Computed values

| Crystal | Space group | Method | Result |
|---|---|---|---|
| Cu3SnSb | P21/m | PET-OMat-S (machine-learned potential) | conventional cell volume (10 atoms) 174.5 Å³ |
| Ag2CdGeO4 | P-3m1 | PBE+D3(BJ) | unit-cell volume (Z = 1) 103.6 Å³; volume per atom 12.95 Å³ |
| FeNiP6 | Pn-3 | r²SCAN | unit-cell volume 461.8 Å³; number of formula units Z 4 |
| YF3 | Cmcm | r²SCAN | cell volume V (16 atoms) 185.1 Å³ |
| Y7ZnIn8Te16 | Cm | HSEsol | cell volume V (Z = 2) 2042 Å³ |
| TiFe5 | Cmmm | PET-OMat-S (machine-learned potential) | unit-cell volume 143.8 Å³; number of atoms in the cell 12; volume per atom 11.99 Å³ |
| Ba2AgSi | R3m | MS-B86bl | cell volume (hexagonal axes, Z = 3) 502.8 Å³ |
| MgCdTe2 | P3m1 | r²SCAN | unit cell volume 138.2 Å³; number of atoms in the cell 4 |